Ti-Cu-Bi compound Ti5CuBi3 in #193
functional: DFT-r2SCAN
bulk resistivity times mean free path along the axis where the product is largest: 32.2 ×10⁻¹⁶ Ω m²